Calculated properties

We ran EAM (force field) on tetragonal Ti₂Cu₃ in I4/mmm, No. 139 and found that its unit-cell volume (10 atoms) is 142.2 Å³.

We ran GGA-PBEsol on tetragonal MnCoRh₂Al₄ in I4mm, No. 107 and found that its volume of the conventional unit cell (32 atoms) is 400.7 Å³.

When orthorhombic Y₃NbO₇ in Cmcm, No. 63 is calculated with GGA-PBEsol, the conventional cell volume (Z = 4) is 563.4 Å³.

We ran r²SCAN-L on tetragonal Hf₂ZrCN₂ in I4/mmm, No. 139 and found that its unit cell volume is 144.7 Å³, its number of atoms in the cell is 12 and its volume per atom is 12.06 Å³.